First-principles data

NaCl-type STh by BLYP => volume of the unit cell (8 atoms) 197.4 Å³
CuMoPd₂ (No. 139) by DFT (r2SCAN) => volume of the unit cell (8 atoms) 113.0 Å³, volume per atom 14.13 Å³
CaNiO3 (C2/m) by r2SCAN+U => volume of the unit cell (20 atoms) 219.6 Å³
ErS₂ (No. 129) by DFT-PBEsol => volume of the unit cell (6 atoms) 111.4 Å³, volume per atom 18.57 Å³
GaGeLu₃ (No. 26) by DFT (r2SCAN) => volume of the unit cell (10 atoms) 227.3 Å³
Nb₆Ti₇ (No. 166) by hybrid DFT (HSE06) (remark: doubtful: it relaxed to a cell whose proportions differ from the given one's by over 8%) => volume of the unit cell (hexagonal axes, 39 atoms) 686.8 Å³
Al₃GaIn₂N₆ (No. 156) by DFT (r2SCAN) => volume of the unit cell (Z = 1) 146.7 Å³
HgK₂Te₂ (No. 139) by r2SCAN+rVV10 => volume of the unit cell (Z = 2) 445.3 Å³
AlCuGa (No. 69) by DFT-PBEsol => volume of the unit cell (Z = 8) 352.0 Å³
Ag₂Pd₅Ta (No. 69) by DFT (r2SCAN) => volume of the unit cell (32 atoms) 501.1 Å³
Nb4Pb4BiSb3 (I4mm) by DFT (r2SCAN) => volume of the unit cell (24 atoms) 566.9 Å³
Si₂Sn (No. 156) by DFT-PBE => volume of the unit cell 151.7 Å³, number of formula units Z 2
C₁₂H₁₁ClO (No. 9) by r2SCAN+rVV10 => volume of the unit cell 928.0 Å³, number of formula units Z 4, volume per atom 9.280 Å³
CdO₆PbTe (No. 149) by r2SCANh => volume of the unit cell 120.0 Å³, number of formula units Z 1
AsGePt (No. 198) by DFT (r2SCAN) => volume of the unit cell (12 atoms) 220.4 Å³
Tl2InGaTe4 (C2/c) by r2SCAN+rVV10 => volume of the unit cell 2206 Å³, number of formula units Z 8